DFT results

compound	symmetry	theory	result
Mg8Ir2Cu	C2/m	DFT-r2SCAN	average QTAIM atomic volume of Mg 6.9 Å3; average QTAIM atomic volume of Ir 49.5 Å3; average QTAIM atomic volume of Cu 41.2 Å3
CoGa₂Sc₅	Pbam, No. 55	DFT-r2SCAN	average QTAIM atomic volume of Sc 13.0 Å3; average QTAIM atomic volume of Co 29.6 Å3; average QTAIM atomic volume of Ga 30.6 Å3
AlGaPtRu	Pmmm, No. 47	DFT-r2SCAN	average QTAIM atomic volume of Ru 18.7 Å3; average QTAIM atomic volume of Pt 21.0 Å3; average QTAIM atomic volume of Ga 10.6 Å3; average QTAIM atomic volume of Al 4.9 Å3
Cl₁₁CsPu₂	Ibam, No. 72	r²SCAN+U	average QTAIM atomic volume of Cs 40.7 Å3; average QTAIM atomic volume of Pu 16.8 Å3; average QTAIM atomic volume of Cl 33.7 Å3
F₁₂K₂ScZn₃	R-3m, No. 166	DFT-r2SCAN	average QTAIM atomic volume of K 24.4 Å3; average QTAIM atomic volume of Zn 7.8 Å3; average QTAIM atomic volume of Sc 8.0 Å3; average QTAIM atomic volume of F 15.7 Å3
C₃Cr₄Nb₂Si₃	C2/c, No. 15	DFT-r2SCAN	average QTAIM atomic volume of Nb 12.6 Å3; average QTAIM atomic volume of Cr 8.9 Å3; average QTAIM atomic volume of Si 15.1 Å3; average QTAIM atomic volume of C 9.7 Å3
Cd₃Ga₂Te₆	C2, No. 5	r²SCAN+rVV10	average QTAIM atomic volume of Cd 24.4 Å3; average QTAIM atomic volume of Ga 18.2 Å3; average QTAIM atomic volume of Te 41.9 Å3
C₅H₁₈Cl₃N₅O₃RuS	P2₁, No. 4	r²SCAN+rVV10	average QTAIM atomic volume of Ru 12.9 Å3; average QTAIM atomic volume of C 10.4 Å3; average QTAIM atomic volume of O 19.3 Å3; average QTAIM atomic volume of N 13.2 Å3; average QTAIM atomic volume of H 3.7 Å3; average QTAIM atomic volume of S 10.3 Å3
Hf2AsTe2	R-3m	r²SCAN+rVV10	average QTAIM atomic volume of Hf 14.4 Å3; average QTAIM atomic volume of As 25.8 Å3; average QTAIM atomic volume of Te 37.1 Å3
CuHfZn	Immm, No. 71	DFT-r2SCAN	average QTAIM atomic volume of Hf 14.8 Å3; average QTAIM atomic volume of Cu 16.1 Å3; average QTAIM atomic volume of Zn 16.0 Å3
FePPt₅	P4/mmm, No. 123	DFT-r2SCAN	average QTAIM atomic volume of Fe 9.7 Å3; average QTAIM atomic volume of Pt 16.8 Å3; average QTAIM atomic volume of P 10.8 Å3
Cu3(TeO3)2Br2	C2/m	r²SCAN+U+rVV10	average QTAIM atomic volume of Cu 10.9 Å3; average QTAIM atomic volume of Te 20.9 Å3; average QTAIM atomic volume of Br 35.5 Å3; average QTAIM atomic volume of O 13.3 Å3
Y3Ga3Si2	Cmcm	DFT-r2SCAN	average QTAIM atomic volume of Y 16.8 Å3; average QTAIM atomic volume of Ga 22.7 Å3; average QTAIM atomic volume of Si 24.2 Å3
Hf₂PPd₈	Immm, No. 71	DFT-r2SCAN	average QTAIM atomic volume of Hf 12.5 Å3; average QTAIM atomic volume of Pd 17.1 Å3; average QTAIM atomic volume of P 12.5 Å3
CdCo₄O₈	C2/m, No. 12	r²SCAN+U	average QTAIM atomic volume of Cd 16.3 Å3; average QTAIM atomic volume of Co 6.9 Å3; average QTAIM atomic volume of O 12.7 Å3
GaRh₂Sr₃	Pnma, No. 62	DFT-r2SCAN	average QTAIM atomic volume of Sr 22.3 Å3; average QTAIM atomic volume of Rh 38.5 Å3; average QTAIM atomic volume of Ga 22.2 Å3
Br₅In₄K	I4/m, No. 87	r²SCAN+rVV10	average QTAIM atomic volume of K 21.3 Å3; average QTAIM atomic volume of In 31.8 Å3; average QTAIM atomic volume of Br 40.5 Å3
Fr2NaTlI6	Fm-3m	r²SCAN+rVV10	average QTAIM atomic volume of Fr 48.0 Å3; average QTAIM atomic volume of Na 9.5 Å3; average QTAIM atomic volume of Tl 21.4 Å3; average QTAIM atomic volume of I 52.4 Å3
ClF₂In	P4₂/mnm, No. 136	DFT-r2SCAN	average QTAIM atomic volume of In 12.0 Å3; average QTAIM atomic volume of Cl 28.5 Å3; average QTAIM atomic volume of F 15.1 Å3
AsNbO₅	P4/n, No. 85	DFT-r2SCAN	average QTAIM atomic volume of Nb 9.3 Å3; average QTAIM atomic volume of As 7.3 Å3; average QTAIM atomic volume of O 14.3 Å3
CuLiSe₃Zr	P2₁/m, No. 11	DFT-r2SCAN	average QTAIM atomic volume of Li 4.4 Å3; average QTAIM atomic volume of Cu 13.2 Å3; average QTAIM atomic volume of Zr 13.3 Å3; average QTAIM atomic volume of Se 31.7 Å3
GeRuTm	Pnma, No. 62	DFT-r2SCAN	average QTAIM atomic volume of Tm 15.1 Å3; average QTAIM atomic volume of Ru 20.7 Å3; average QTAIM atomic volume of Ge 18.2 Å3
413 MAX phase AlN₃Ti₄	-	DFT-r2SCAN	average QTAIM atomic volume of Al 20.7 Å3; average QTAIM atomic volume of Ti 8.9 Å3; average QTAIM atomic volume of N 11.2 Å3
ZrFeIn5	P4/mmm	DFT-r2SCAN	average QTAIM atomic volume of Zr 17.6 Å3; average QTAIM atomic volume of Fe 14.8 Å3; average QTAIM atomic volume of In 23.6 Å3